DFT results

We ran r2SCAN+rVV10 on CaSrSeS (No. 160) and found that its √⟨u_c²⟩ of S at 298 K is 0.091 Å and its root mean square atomic displacement (S, ⊥ c, 298 K) is 0.091 Å.
We ran r²SCAN on MgSr4Si2N6 (No. 70) and found that its Si a-axis RMS displacement at 298 K is 0.065 Å, its b-axis RMS displacement of Si at 298 K is 0.070 Å, its √⟨u_c²⟩ of Si at 298 K is 0.067 Å, its N a-axis RMS displacement at 298 K is 0.079 Å, its b-axis RMS displacement of N at 298 K is 0.089 Å and its √⟨u_c²⟩ of N at 298 K is 0.094 Å.
We ran r²SCAN on CuAg2F6 (No. 14) and found that its F a-axis RMS displacement at 298 K is 0.147 Å, its b-axis RMS displacement of F at 298 K is 0.142 Å and its √⟨u_c²⟩ of F at 298 K is 0.125 Å.
When CrCaSrF7 (No. 62) is calculated with r2SCAN+U, the Cr a-axis RMS displacement at 298 K is 0.087 Å, the b-axis RMS displacement of Cr at 298 K is 0.081 Å, the √⟨u_c²⟩ of Cr at 298 K is 0.076 Å, the F a-axis RMS displacement at 298 K is 0.137 Å, the b-axis RMS displacement of F at 298 K is 0.125 Å and the √⟨u_c²⟩ of F at 298 K is 0.121 Å.
When ZrCu2Na2S4 (No. 12) is calculated with r²SCAN, the Zr a-axis RMS displacement at 298 K is 0.093 Å, the b-axis RMS displacement of Zr at 298 K is 0.089 Å, the √⟨u_c²⟩ of Zr at 298 K is 0.096 Å, the S a-axis RMS displacement at 298 K is 0.095 Å, the b-axis RMS displacement of S at 298 K is 0.095 Å and the √⟨u_c²⟩ of S at 298 K is 0.096 Å.
When Sn2IrCa (No. 63) is calculated with r²SCAN, the Ca a-axis RMS displacement at 298 K is 0.097 Å, the b-axis RMS displacement of Ca at 298 K is 0.089 Å, the √⟨u_c²⟩ of Ca at 298 K is 0.106 Å, the Ir a-axis RMS displacement at 298 K is 0.073 Å, the b-axis RMS displacement of Ir at 298 K is 0.080 Å and the √⟨u_c²⟩ of Ir at 298 K is 0.077 Å.
When ordered Mg0.8Zn0.2Se (No. 160) is calculated with r2SCAN+rVV10, the √⟨u_c²⟩ of Mg at 298 K is 0.124 Å, the root mean square atomic displacement (Mg, ⊥ c, 298 K) is 0.124 Å, the √⟨u_c²⟩ of Zn at 298 K is 0.121 Å, the root mean square atomic displacement (Zn, ⊥ c, 298 K) is 0.124 Å, the √⟨u_c²⟩ of Se at 298 K is 0.113 Å and the root mean square atomic displacement (Se, ⊥ c, 298 K) is 0.113 Å.
We ran r²SCAN on Au3SrGe (No. 129) and found that its √⟨u_c²⟩ of Sr at 298 K is 0.141 Å, its root mean square atomic displacement (Sr, ⊥ c, 298 K) is 0.107 Å, its √⟨u_c²⟩ of Au at 298 K is 0.112 Å, its root mean square atomic displacement (Au, ⊥ c, 298 K) is 0.194 Å, its √⟨u_c²⟩ of Ge at 298 K is 0.097 Å and its root mean square atomic displacement (Ge, ⊥ c, 298 K) is 0.109 Å.